At the r²SCAN level, orthorhombic Ag5As (Amm2) shows a reflectance (450 nm) of 64 %, a reflectance (550 nm) of 72 %, a reflectance (633 nm) of 73 % and a reflectance (650 nm) of 72 %. At the r²SCAN level, tetragonal MgCo3In2 (P4/mmm) shows a mean Bader basin volume (Mg) of 5.5 Å³, a mean Bader basin volume (Co) of 17.1 Å³ and a mean Bader basin volume (In) of 17.3 Å³. At the HSE06 with spin–orbit coupling level, conduction-band electrons in monoclinic CaO2 (C2/c) shows a Seebeck coefficient at 600 K (doping 1e+18 per cm³) of -818 μV/K, a Seebeck coefficient at 600 K (doping 1e+19 per cm³) of -620 μV/K, a Seebeck coefficient at 600 K (doping 1e+20 per cm³) of -422 μV/K and a Seebeck coefficient at 600 K (doping 1e+21 per cm³) of -224 μV/K. At the r2SCAN+rVV10 level, P-4m2 Si3Ge(110) [diamond structure (100)] on P42/nmc HfO2(001) shows a shortest distance across of 1.69 Å and an interface dipole of 0.195 eV. At the r2SCAN+rVV10 level, cubic perovskite RbPaO3 shows a shear modulus of 72 GPa and a Young's modulus of 186 GPa. According to r2SCAN+rVV10, trigonal NaPrSnS3 (P3m1) has a density of 4.20 g/cm³ and an energy above competing phases of 55 meV/atom. At the HSE level, tetragonal CdAs2 (I4122) shows a lattice constant a of 8.059 Å and a lattice constant c of 4.701 Å. In the lab, CdAs2 (I4122) shows a = 7.95, c = 4.68 Å (tetragonal). According to r²SCAN, orthorhombic Li3AlSiO5 (Pna21) has a nearest neighbours (Si–O) of 1.60 Å, a nearest neighbours (Al–O) of 1.75 Å and a nearest neighbours (Li–O) of 1.88 Å.